r²SCAN+rVV10 gives CuRhTe4 (copper rhodium telluride) (P2/m, #10) a R(450 nm) of 55 %, a R(550 nm) of 58 %, a R(633 nm) of 57 % and a R(650 nm) of 57 %. r²SCAN+rVV10 gives C7H5AgN4 (P2_1/c, #14) a theoretical direct gap Eg^dir of 3.39 eV. r²SCAN+rVV10 gives Cs3CeNp3S8 (cesium cerium neptunium sulfide) (R-3m, #166) a theoretical band gap of 0.00 eV. BLYP predicts that PoAlGaO4 (I-4m2, #119) has a harmonic mean of the directional hole effective masses of 1.358 m_e. r²SCAN+rVV10 with HSE06 band edges gives a Sr monovacancy in Sr3Si2As4 (C2/c, #15) (Wyckoff 4e, x = 0, y = 0.06, z = 0.25) (remark: further charges may be stable) an unpaired-electron count n_unp at a net charge of +1 of 1, an unpaired-electron count n_unp at a net charge of 0 of 0.00 and an unpaired-electron count n_unp at a net charge of -2 of 0.00. HSE gives CuHo2B4O10 (P2_1/c, #14) (remark: 4f moments left out) a max abs(m) in Cu atomic spheres of 0.75 Bohr magnetons. SCAN gives Mg2ZnS3 (P63/mcm) a heat of formation of -1.37 eV atom⁻¹. HSE gives LiAg3 (Pm-3m) (on the lattice of PtAg3) (remark: doubtful) an average DOS within approximately ±0.2 eV of the Fermi level of 0.299 states/eV per atom and a mean magnitude of the group velocity on the Fermi surface of 10.88 10⁵ m/s. r²SCAN+rVV10 predicts that CaGa2Sb2 (calcium gallium antimonide) (R-3m, #166) has an interband threshold energy Eib of 0.88 eV, a solar absorptance at zero transmittance of 58 %, a visible light transmission (VLT) through a 10 nm film of 25 %, a spectral width of the indefinite-permittivity range of 0.00 eV and a mean imaginary part of the interband dielectric function from 800 to 2500 nm of 1.8. r²SCAN predicts that NaSbP2S6 (P2_1, #4) has an elastic constant C11 of 31.3 GPa, an elastic constant C12 of 12.4 GPa, an elastic constant C13 of 10.6 GPa, an elastic constant C22 of 22.4 GPa, an elastic constant C23 of 12.6 GPa and an elastic constant C33 of 25.9 GPa. r²SCAN gives the Ca-Ag-Ga compound CaAgGa2 (Pnma, #62) (remark: metallic, and in good metals electrons carry most of the heat) a Pugh ratio (K/G) of 1.70, a speed of longitudinal sound waves of 4.42 km/s, a transverse elastic wave velocity vt of 2.54 km/s, a Debye velocity of 2.82 km/s, a Debye temperature of 310 K and a lower limit of lattice thermal conductivity of 0.72 W m⁻¹ K⁻¹. r²SCAN predicts that the Ir-Pt-Zn compound IrPt2Zn6 (C2/m, #12) has an imaginary dielectric function ε2 (interband only) at 0.5 eV of 80, an imaginary dielectric function ε2 (interband only) at 0.75 eV of 42, an imaginary dielectric function ε2 (interband only) at 1 eV of 30, an imaginary dielectric function ε2 (interband only) at 1.25 eV of 25, an imaginary dielectric function ε2 (interband only) at 1.5 eV of 20 and an imaginary dielectric function ε2 (interband only) at 2 eV of 17. GGA-PBEsol predicts that Zr2Mn2CGe2 (I4/mmm, #139) has a min. optical phonon freq. at Γ (imag. as negative) of 113.8 cm⁻¹. HSE06 + spin-orbit coupling predicts that holes in Zn5In2S8 (I-4m2) has a Seebeck coefficient at 900 K and a carrier concentration of 1e+18 cm⁻³ of 758 μV/K, a Seebeck coefficient at 900 K and a carrier concentration of 1e+19 cm⁻³ of 560 μV/K, a Seebeck coefficient at 900 K and a carrier concentration of 1e+20 cm⁻³ of 362 μV/K and a Seebeck coefficient at 900 K and a carrier concentration of 1e+21 cm⁻³ of 170 μV/K. r²SCAN predicts that MoLaBaLiO6 (R3, #146) has a density ρ of 6.11 g cm⁻³, a decomposition energy (negative if stable) of 32 meV per atom and an E_coh of 5.88 eV atom⁻¹. GGA-PBEsol predicts that the Hg-Ni compound HgNi (Pm-3m, #221) (-2.25% biaxial strain in (001), no Poisson relaxation) has a min. optical phonon freq. at Γ (imag. as negative) of 204.9 cm⁻¹.